DFT results

Within r²SCAN, cubic RhBiSe (P213) is found to have a field gradient Vzz (Bi) of 92.9 ×10²¹ V/m², a field gradient's asymmetry (Bi) of 0.00, a quadrupole coupling size (Bi) of 948 MHz, a highest NQR line (Bi) of 158 MHz, a field gradient Vzz (Rh) of -2.70 ×10²¹ V/m² and a field gradient's asymmetry (Rh) of 0.00.
Within r²SCAN with HSE06 band edges, a K_Ba center in rhombohedral WSrBa2O6 (R-3) is found to have a zero phonon line (electron capture at charge 0) of 3.27 eV, a relaxation energy (electron capture at charge 0) of 1.59 eV, a mean phonon energy (electron capture at charge 0) of 50 meV, a lower bound on the Huang Rhys factor (electron capture at charge 0) of 31.9, a classical barrier to nonradiative capture (electron capture at charge 0) of 0.45 eV and an emission peak if radiative (electron capture at charge 0) of 1.68 eV.
Within SCAN+rVV10, tetragonal NiFe5 (P4/mmm) (under uniaxial strain of -1.5% in the [001] direction) (remark: not the ground state) is found to have a theoretical band gap of 0.0 eV.
trigonal Ru3ZrHf2 (P-3m1) was studied in r²SCAN, where its permittivity at 633 nm (ε1) equals 6.6 and its permittivity at 633 nm (ε2) equals 24.
monoclinic Ga2Si2O7 (C2/m) was studied in HSE06+BSE, where its refractive index at 589 nm with excitons equals 1.811.
Within r²SCAN, orthorhombic SnNbTi2 (Ama2) (at the lattice parameters of Ti2VSn) is found to have a mean distance to the nearest neighbour of 2.634 Å and a mean distance from the Nb site to its 14 nearest neighbours of 2.980 Å.
Ca2SnSe3 (Immm) was studied in r²SCAN+rVV10, where its shear modulus equals 32.2 GPa, its Young's modulus equals 80.5 GPa, its Poisson ratio equals 0.25, its density equals 4.57 g/cm³, its hydrostatic bulk modulus equals 54.0 GPa and its universal anisotropy index equals 1.1.
Within r²SCAN, tetragonal Ru2VSi (P42/mmc) is found to have a density of states within about 0.4 eV of the Fermi level of 0.501 states/eV per atom, a spin polarisation near the Fermi level of 55.02 % and a largest spin moment on one atom of 1.175 μB.
tetragonal RuCoMn2 (P4/mmm) was studied in r²SCAN, where its interband ε2 (0.5 eV) equals 74, its interband ε2 (0.75 eV) equals 50, its interband ε2 (1 eV) equals 51, its interband ε2 (1.25 eV) equals 45, its interband ε2 (1.5 eV) equals 29 and its interband ε2 (2 eV) equals 24.
monoclinic NbCaO4 (P21/c) was studied in HSE06, where its net moment equals 0.0 μB per atom.
Ba2AlTaO6 (Fm-3m) was studied in HSE06, where its volume equals 13 Å³ per atom.
Within r²SCAN, tetragonal AgLaOSe (P4/nmm) is found to have a hole mass (in the ab plane) of 0.56 m_e and a hole mass (along c) of 1.4 m_e.
HfTi2As2 (P4/mbm) was studied in r²SCAN, where its unscreened plasma energy of free electrons equals 2.52 eV, its least unscreened plasma energy over polarisations equals 2.40 eV, its lowest plasmon equals 19.58 eV, its plasmonic quality −ε1/ε2 at 633 nm equals 0.01, its sunlight absorbed by an opaque piece equals 45 % and its daylight through a 10 nm film equals 26 %.
orthorhombic AlIrLa (Pbcm) was studied in r²SCAN, where its permittivity at 633 nm (ε1) equals 6.4 and its permittivity at 633 nm (ε2) equals 25.
Within r²SCAN, the (101) facet of orthorhombic Co6LaCa5N6 (C222) is found to have a surface energy of 1.5 J/m².
monoclinic TcNaO4 (P21/c) was studied in r²SCAN+rVV10, where its volume equals 15 Å³ per atom.
Experimentally, V2O3 (R-3c) has a formation enthalpy of -1300 kJ/mol (298 K). orthorhombic V2O3 (Pbcn) was studied in r²SCAN+U, where its energy of formation equals -2.5 eV per atom.
Tb2Pd5Ge2 (C2/m) (slab: large) was studied in RPBE, where its adsorption energy of CO by RPBE equals -1.12 eV.
Within PBEsol with spin–orbit coupling, hexagonal SnGa5Ba5 (P-6m2) is found to have a resistivity at 300 K of 94 μΩ cm.
monoclinic ordered Bi2Te2.5S0.5 (Cm) was studied in Boltzmann equation in r²SCAN+rVV10, where its share of the lattice thermal conductivity that is tunnelling between modes at 300 K by the Boltzmann equation in r2SCAN equals 11.85 %, its ratio of the best direction's lattice thermal conductivity to the worst's at 300 K by the Boltzmann equation in r2SCAN equals 3.17, its lattice thermal conductivity in its worst direction at 300 K by the Boltzmann equation in r2SCAN equals 0.45 W/(m K), its mean width of the phonons, as a share of their frequency, at 300 K by the Boltzmann equation in r2SCAN equals 3.57 % and its mean lattice thermal conductivity at 300 K by the Boltzmann equation in r2SCAN equals 1.06 W/(m K).
Within r²SCAN, NaPdH3 (Pm-3m) is found to have an interband ε2 (0.5 eV) of 3.6, an interband ε2 (0.75 eV) of 3.9, an interband ε2 (1 eV) of 4.3, an interband ε2 (1.25 eV) of 5.1, an interband ε2 (1.5 eV) of 6.4 and an interband ε2 (2 eV) of 15.
Within r²SCAN, tetragonal Au2La5Sb (I4/mcm) is found to have a nearest neighbours (La–Au) of 3.17 Å and a nearest neighbours (La–Sb) of 3.42 Å.
Within r²SCAN+rVV10, Cmc21 Ge2ON2(110) on P42/nmc ZrO2(100) is found to have a work of separation of 1.98 J/m², a shortest distance across of 1.77 Å and an interface dipole of 1.38 eV.
When KPF6 (phase not stated) is measured, the density is 2.55 g/cm³ (298 K). Within r²SCAN, rhombohedral KPF6 (R-3) is found to have an energy above hull of 0.0 meV/atom, a cohesive energy of 4.21 eV/atom and a density of 2.95 g/cm³.